First-principles data

## BaSrNiF6 (P3m1)
DFT (r2SCAN) results
remark: another spin order may be lower
net moment: 2.00 μB/formula unit

## Li3MgAl8 (P3m1)
DFT (r2SCAN) results
net moment: 0.00 μB/formula unit

## Nd4ZnSe3 (I4/mmm)
DFT (r2SCAN) results
remark: 4f moments left out
net moment: 0.00 μB/formula unit

## barium tritelluride (BaTe3) (P-42_1m)
r2SCAN+rVV10 results
net moment: 0.00 μB/formula unit